Simulation summary

Compound  Symmetry  observed  Theory  Result
CuFeO  P4/nmm  -  DFT-r2SCAN  E_hull 286 meV atom⁻¹; cohesive energy per atom 4.47 eV/atom; D(E_F) 0.10 per eV per atom; bare linear specific-heat coefficient γ_b 0.69 mJ/(mol K²); volumetric mass density 7.28 g cm⁻³
Nb₃GeC₂  P6₃/mmc  -  DFT-r2SCAN  E_hull 33 meV atom⁻¹; cohesive energy per atom 6.99 eV/atom; D(E_F) 0.46 per eV per atom; bare linear specific-heat coefficient γ_b 6.48 mJ/(mol K²); volumetric mass density 7.82 g cm⁻³
Y₁₂Co₆Sb  Im3̄  -  DFT-r2SCAN  E_hull 16 meV atom⁻¹; cohesive energy per atom 4.45 eV/atom; D(E_F) 0.52 per eV per atom; bare linear specific-heat coefficient γ_b 23.6 mJ/(mol K²); volumetric mass density 5.56 g cm⁻³; SOC-corrected formation energy -0.219 eV/atom
Sc₂Co₅SiB₂  P4/mbm  -  DFT-r2SCAN  E_hull 0.0 meV atom⁻¹; cohesive energy per atom 5.40 eV/atom; D(E_F) 0.25 per eV per atom; bare linear specific-heat coefficient γ_b 5.8 mJ/(mol K²); volumetric mass density 6.71 g cm⁻³
TaMoCo4  P-3m1  -  DFT-r2SCAN  E_hull 61 meV atom⁻¹; cohesive energy per atom 5.43 eV/atom; D(E_F) 0.97 per eV per atom; bare linear specific-heat coefficient γ_b 13.74 mJ/(mol K²); volumetric mass density 11.28 g cm⁻³; SOC-corrected formation energy -0.021 eV/atom
Ti₂FeIr  P4/mmm  -  DFT-r2SCAN  E_hull 30 meV atom⁻¹; cohesive energy per atom 5.93 eV/atom; D(E_F) 0.51 per eV per atom; bare linear specific-heat coefficient γ_b 4.76 mJ/(mol K²); volumetric mass density 10 g cm⁻³; SOC-corrected formation energy -0.638 eV/atom
Tm₂Mo₃Si₄  P2₁/c  -  DFT-r2SCAN  E_hull 7 meV atom⁻¹; D(E_F) 0.29 per eV per atom; bare linear specific-heat coefficient γ_b 6.21 mJ/(mol K²); volumetric mass density 8.32 g cm⁻³
Ta₃MoSe₂S₆  Imm2  -  r2SCAN+rVV10  E_hull 0.0 meV atom⁻¹; cohesive energy per atom 5.67 eV/atom; D(E_F) 0.29 per eV per atom; bare linear specific-heat coefficient γ_b 8.2 mJ/(mol K²); volumetric mass density 6.93 g cm⁻³; SOC-corrected formation energy -1.092 eV/atom
TaRh₅Al₄  P4/mmm  -  DFT-r2SCAN  E_hull 0.0 meV atom⁻¹; cohesive energy per atom 6.00 eV/atom; D(E_F) 0.26 per eV per atom; bare linear specific-heat coefficient γ_b 6.1 mJ/(mol K²); volumetric mass density 9.77 g cm⁻³; SOC-corrected formation energy -1.047 eV/atom
NaNiUS₄  P2₁/m  -  DFT-r2SCAN  E_hull 132 meV atom⁻¹; cohesive energy per atom 4.45 eV/atom; D(E_F) 0.40 per eV per atom; bare linear specific-heat coefficient γ_b 6.58 mJ/(mol K²); volumetric mass density 5.12 g cm⁻³; SOC-corrected formation energy -1.168 eV/atom
Rh₂Ga₉  Pc  Sommerfeld coefficient = 7.6 mJ/(mol K²) (Rh2Ga9 type)  DFT-r2SCAN  E_hull 5 meV atom⁻¹; cohesive energy per atom 3.65 eV/atom; D(E_F) 0.22 per eV per atom; bare linear specific-heat coefficient γ_b 5.6 mJ/(mol K²); volumetric mass density 7.72 g cm⁻³
ordered Hf₀.₃₇₅Zr₀.₅Ti₀.₁₂₅  Pmm2  -  DFT-r2SCAN  E_hull 92 meV atom⁻¹; cohesive energy per atom 5.75 eV/atom; D(E_F) 1.08 per eV per atom; bare linear specific-heat coefficient γ_b 2.54 mJ/(mol K²); volumetric mass density 8.84 g cm⁻³; SOC-corrected formation energy 0.065 eV/atom